We ran hybrid DFT (HSE06) on BiTeF [P6_3mc, no. 186] and found that its calculated bandgap energy is 2.05 eV.